First-principles data

With r2SCAN, we obtain for Al1 Ir1 Rh1 Ti1 in P4mm (on the lattice of TiRhCoAl) a density of states within about 0.2 eV of the Fermi energy of 0.735 states/eV per atom, a ⟨v_F⟩ of 3.256 10⁵ m/s, an orientationally averaged unscreened plasma frequency of 4.478 eV, a ħω_p,ab of 5.187 eV, a c-axis Drude plasma frequency of 2.522 eV and an orientation-averaged ρλ product of 10.16 10⁻¹⁶ Ω m². Calculations on Ag1 Ga2 Ti1 in P4/mmm with PBE yield a density of states within about 0.2 eV of the Fermi energy of 0.463 states/eV per atom and a ⟨v_F⟩ of 4.751 10⁵ m/s.